Calculations on Mo3 Ni1 [Pm-3m] with GGA-PBE yield a volume of the unit cell (Z = 1) of 58.14 Å³. Calculations on Ge1 N8 Sn5 [Pm] with PBE+D3(BJ) yield a volume of the unit cell of 223.7 Å³ and a number of formula units Z of 1. Calculations on Co1 Fe3 [Cmmm] with MEAM (force field) yield a volume of the unit cell of 92.52 Å³ and a number of atoms in the cell of 8. With PBE+U, we obtain for Co2 Ni1 O6 Rb4 [P-1] a volume of the unit cell (13 atoms) of 249.1 Å³.